Calculated properties

GGA-PBEsol run on InAl2GaAs2P2 (Cm, no. 8) finished: volume of the unit cell = 364.0 Å³, number of atoms in the cell = 16
DFT-LDA run on Ge2SbGaS5 (P3m1, no. 156) finished: volume of the unit cell = 174.8 Å³, number of atoms in the cell = 9
r²SCAN run on Rb2ThRe2N6 (C2/m, no. 12) finished: volume of the unit cell = 440.7 Å³, number of formula units Z = 2
HSE run on Ga3Al5O12 (Cm, no. 8) finished: volume of the unit cell = 394.0 Å³, number of atoms in the cell = 40
r²SCAN run on calcium hexafluorotitanate (R-3, no. 148) finished: volume of the unit cell (hexagonal axes, 24 atoms) = 407.3 Å³
DFT-LDA run on SrCaMgH6 (P3m1, no. 156) finished: volume of the unit cell = 94.37 Å³, number of atoms in the cell = 9, volume per atom = 10.49 Å³
GGA-PBEsol run on Cd2SSe (P3m1) finished: volume of the unit cell = 211.9 Å³, number of formula units Z = 2
r²SCAN run on Ba2Ru2O7 (Ima2, no. 46) finished: volume of the unit cell (44 atoms) = 619.5 Å³, volume per atom = 14.08 Å³
r²SCAN+rVV10 run on cubic barium stannate (Pm-3m, no. 221) finished: volume of the unit cell = 69.85 Å³, number of atoms in the cell = 5
HSE run on CdAlBiTe (Cm, no. 8) finished: volume of the unit cell = 268.0 Å³, number of atoms in the cell = 8
r²SCAN run on Ti2MoGe2 (P4/mbm, no. 127) finished: volume of the unit cell (Z = 2) = 155.6 Å³
r²SCAN+rVV10 run on Cd2SnSe4 (I-4, no. 82) finished: volume of the unit cell = 394.5 Å³, number of atoms in the cell = 14